Computed values

[r2SCAN meta-GGA] tetragonal CIrLa [P42/mmc, no. 131]: La 5d PDOS at E_F (states/eV/La atom) = 0.30, La 4f PDOS at E_F (states/eV/La atom) = 0.043, Ir 5d PDOS at E_F (states/eV/Ir atom) = 0.42, C 2p PDOS at E_F (states/eV/C atom) = 0.20
[r2SCAN+U] trigonal F6LiNiSr [P-31c, no. 163]: band gap pressure coefficient = -9.6 meV/GPa, computed dE_g/d ln V = 0.60 eV, computed volume deformation potential of the minimum direct band gap = 0.64 eV, fractional change in magnetic moment per fractional change in volume = 0.01, K = 62.5 GPa
[r2SCAN+U] orthorhombic MgO5V2 [Cmcm, no. 63]: modulus of elasticity in shear = 41.6 GPa, E-modulus = 111 GPa, Poisson's ratio ν = 0.33, density = 3.39 g/cm^3, K = 108 GPa, universal anisotropy index A^U = 2.0
[r2SCAN meta-GGA] monoclinic LaS2: B_0 = 73 GPa
[r2SCAN+rVV10] melt-quenched amorphous Te50Ga30Ge14As6 (remark: a learned potential made the glass; its conductivities tend to be high): Cahill-Pohl minimum thermal conductivity at 300 K = 0.32 W m⁻¹ K⁻¹, Cahill-Pohl lower limit to the thermal conductivity at high T = 0.33 W m⁻¹ K⁻¹, P-wave velocity V_P = 2.75 km s⁻¹, transverse sound velocity = 1.56 km s⁻¹
[r2SCAN meta-GGA] orthorhombic Ba2Ga6RhRu [Immm, no. 71]: ε_2^inter(3 eV) = 17, ε_2^inter(5 eV) = 6.0
[r2SCAN meta-GGA] monoclinic GaH3K [P21/c, no. 14]: modulus of elasticity in shear = 7 GPa, E-modulus = 18 GPa
[r2SCAN meta-GGA] monoclinic LiNa4O6Re [C2/m, no. 12]: effective mass of holes in a direction inclined at 6° to [101] = 2.9 m_0, effective mass of holes in a direction inclined at 5° to [10−1] = 6.9 m_0, m*_h,b = 42 m_0
[DFT (PBEsol)] SrCaW2O8 [I-4]: cell volume per atom = 13.7 A^3/atom
[r2SCAN with HSE06 band edges] corundum-type In2O3, S-for-O substitution, in the growth that favours it most (remark: further charges may be stable): midgap formation energy = 1.69 eV
[r2SCAN+rVV10] Na(110) (Im-3m)/Lu2WO6(001) (P2/c) (remark: this method failed a lab check: work of separation): ideal work of separation = 1.05 J m-2
[r2SCAN + SOC] Pd2Sb [Cmc21] (remark: The undoped crystal's own electrons and holes change the coefficient by 10 μV/K or more up to 10²¹ per cm³ at 300 K, up to 10²¹ at 600 K and up to 10²¹ at 900 K, and the second set's often at heavier doping and lower temperature too. Those values, of which some even have their sign reversed, hang on the overlap, and on giving electrons and holes the same relaxation time. HSE06 gives these bands no gap): intrinsic electrical conductivity in the c direction divided by the relaxation time at 300 K = 160 ×10¹⁸ per Ω m s, intrinsic electrical conductivity in the c direction divided by the relaxation time at 600 K = 170 ×10¹⁸ per Ω m s, intrinsic electrical conductivity in the c direction divided by the relaxation time at 900 K = 170 ×10¹⁸ per Ω m s